Task: estimate the r²SCAN result for orthorhombic V₂Cr₄Si₅ [#72].
Answer: μ0M 0.46 T and spin polarisation at the Fermi level 14 %

Q: What does r²SCAN give for rhombohedral Ta₃V₃Pt₂ [#155]?
A: The μ0M is 0.068 T and the spin polarisation at the Fermi level is 31 %.

Task: estimate the r²SCAN result for orthorhombic Mo₂Fe₃B₂ [#65].
Answer: μ0M 1.20 T and spin polarisation at the Fermi level 7 %

Task: estimate the r²SCAN result for tetragonal Ni₄Ir₂GaSi [#115].
Answer: μ0M 0.33 T and spin polarisation at the Fermi level -64 %

Task: estimate the r²SCAN result for triclinic Na₆(AsF₆)F₆ [#2].
Answer: μ0M 0.046 T

Task: estimate the r²SCAN result for Ti3Zn2O [P4132].
Answer: μ0M 0.23 T and spin polarisation at the Fermi level -35 %

Task: estimate the r²SCAN+U result for monoclinic LiGaCrO₄ [#15].
Answer: μ0M 0.33 T

Task: estimate the r²SCAN result for orthorhombic TiNi₅ [#65].
Answer: μ0M 0.23 T and spin polarisation at the Fermi level -56 %

Task: estimate the r²SCAN result for tetragonal NaUPd₆ [#123].
Answer: μ0M 0.16 T and spin polarisation at the Fermi level 29 %

Task: estimate the r²SCAN+rVV10 result for monoclinic UBr₂F₂ [#12].
Answer: μ0M 0.18 T

Task: estimate the r²SCAN+U result for trigonal Ba₃Fe₂SnO₉ [#164].
Answer: μ0M 0.48 T and spin polarisation at the Fermi level 18 %

Q: What does r²SCAN give for hexagonal K₅Cd₃F₁₂ [#189]?
A: The μ0M is 0.034 T and the spin polarisation at the Fermi level is -100 %.